Task: estimate the r2SCAN result for Sc12Fe6Sb in No. 204.
Answer: mean Bader charge on scandium atoms 1.19 e, mean Bader charge on iron atoms -1.93 e and mean Bader charge on antimony atoms -2.25 e

Task: estimate the r2SCAN result for MgCrB4 in No. 119.
Answer: mean Bader charge on magnesium atoms 1.68 e, mean Bader charge on chromium atoms 1.08 e and mean Bader charge on boron atoms -0.69 e

Q: What does r2SCAN give for MgZrTi in No. 63?
A: The mean Bader charge on magnesium atoms is 1.09 e and the mean Bader charge on zirconium atoms is -0.86 e.

Task: estimate the r2SCAN+rVV10 result for Ag2HgGeTe2S2 in No. 42.
Answer: mean Bader charge on silver atoms 0.30 e, mean Bader charge on mercury atoms 0.35 e, mean Bader charge on germanium atoms 0.94 e, mean Bader charge on tellurium atoms -0.21 e and mean Bader charge on sulfur atoms -0.74 e

Task: estimate the r2SCAN result for Sc2Ir5InSi2 in No. 127.
Answer: mean Bader charge on scandium atoms 1.73 e, mean Bader charge on iridium atoms -1.39 e, mean Bader charge on indium atoms 0.73 e and mean Bader charge on silicon atoms 1.37 e

Q: What does r2SCAN+U give for K4CoMo4O15 in No. 2?
A: The mean Bader charge on potassium atoms is 0.88 e, the mean Bader charge on cobalt atoms is 1.49 e, the mean Bader charge on molybdenum atoms is 2.76 e and the mean Bader charge on oxygen atoms is -1.07 e.

Q: What does r2SCAN give for ordered BaIn0.25Ga0.75 in No. 25?
A: The mean Bader charge on barium atoms is 1.10 e, the mean Bader charge on indium atoms is -1.09 e and the mean Bader charge on gallium atoms is -1.10 e.

Task: estimate the r2SCAN+rVV10 result for C14H12O2Se in No. 15.
Answer: mean Bader charge on carbon atoms 0.02 e, mean Bader charge on hydrogen atoms 0.06 e, mean Bader charge on oxygen atoms -1.11 e and mean Bader charge on selenium atoms 1.23 e

Q: What does r2SCAN give for manganese(II) selenide in No. 186?
A: The mean Bader charge on manganese atoms is 1.14 e and the mean Bader charge on selenium atoms is -1.14 e.

Task: estimate the r2SCAN result for YScZn10 in No. 47.
Answer: mean Bader charge on yttrium atoms 1.64 e, mean Bader charge on scandium atoms 1.54 e and mean Bader charge on zinc atoms -0.32 e

Task: estimate the r2SCAN result for Tb3Mn3Ga2Si in No. 189.
Answer: mean Bader charge on terbium atoms 1.42 e, mean Bader charge on manganese atoms 0.11 e, mean Bader charge on gallium atoms -1.54 e and mean Bader charge on silicon atoms -1.52 e

Q: What does r2SCAN give for Sc6Cu7Zn16 in No. 225?
A: The mean Bader charge on scandium atoms is 1.45 e, the mean Bader charge on copper atoms is -0.54 e and the mean Bader charge on zinc atoms is -0.30 e.

Q: What does r2SCAN give for Ca4N2S in No. 63?
A: The mean Bader charge on calcium atoms is 1.41 e, the mean Bader charge on nitrogen atoms is -2.04 e and the mean Bader charge on sulfur atoms is -1.56 e.

Task: estimate the r2SCAN result for Sr3ZnGa3 in C2/m.
Answer: mean Bader charge on strontium atoms 1.29 e, mean Bader charge on zinc atoms -0.50 e and mean Bader charge on gallium atoms -1.12 e

Q: What does r2SCAN+rVV10 give for Sr4Pt3Bi8 in No. 115?
A: The mean Bader charge on strontium atoms is 1.37 e, the mean Bader charge on platinum atoms is -1.01 e and the mean Bader charge on bismuth atoms is -0.31 e.

Q: What does r2SCAN give for Sr4CuIn3 in No. 25?
A: The mean Bader charge on strontium atoms is 1.30 e, the mean Bader charge on copper atoms is -1.13 e and the mean Bader charge on indium atoms is -1.35 e.

Q: What does r2SCAN give for TiTaGe2As2 in No. 99?
A: The mean Bader charge on titanium atoms is 1.42 e, the mean Bader charge on tantalum atoms is 1.33 e, the mean Bader charge on germanium atoms is -0.48 e and the mean Bader charge on arsenic atoms is -0.89 e.

Q: What does r2SCAN+rVV10 give for C6H14Cl2FeNO5 in No. 2?
A: The mean Bader charge on nitrogen atoms is -1.10 e, the mean Bader charge on hydrogen atoms is 0.18 e, the mean Bader charge on iron atoms is 1.77 e, the mean Bader charge on carbon atoms is 0.71 e, the mean Bader charge on oxygen atoms is -1.23 e and the mean Bader charge on chlorine atoms is -0.61 e.

Task: estimate the r2SCAN result for GaAm3O6 in No. 36.
Answer: mean Bader charge on gallium atoms 1.84 e, mean Bader charge on americium atoms 2.07 e and mean Bader charge on oxygen atoms -1.34 e

Task: estimate the r2SCAN+rVV10 result for Tl3Y2PuSe6 in No. 12.
Answer: mean Bader charge on thallium atoms 0.57 e, mean Bader charge on yttrium atoms 1.95 e, mean Bader charge on plutonium atoms 1.72 e and mean Bader charge on selenium atoms -1.22 e

Task: estimate the r2SCAN+rVV10 result for Ca2LaCu2Ge2 in R-3m.
Answer: mean Bader charge on calcium atoms 1.05 e, mean Bader charge on lanthanum atoms 1.53 e, mean Bader charge on copper atoms -0.54 e and mean Bader charge on germanium atoms -1.27 e

Task: estimate the r2SCAN+rVV10 result for Tl3La2MnS6 in No. 12.
Answer: mean Bader charge on thallium atoms 0.58 e, mean Bader charge on lanthanum atoms 1.90 e, mean Bader charge on manganese atoms 1.34 e and mean Bader charge on sulfur atoms -1.15 e

Task: estimate the r2SCAN+rVV10 result for K6AlP3 in P21/m.
Answer: mean Bader charge on potassium atoms 0.73 e, mean Bader charge on aluminum atoms 1.90 e and mean Bader charge on phosphorus atoms -2.10 e

Q: What does r2SCAN+U+rVV10 give for CsTl2CuCl5 in I422?
A: The mean Bader charge on cesium atoms is 0.87 e, the mean Bader charge on thallium atoms is 0.77 e, the mean Bader charge on copper atoms is 0.95 e and the mean Bader charge on chlorine atoms is -0.67 e.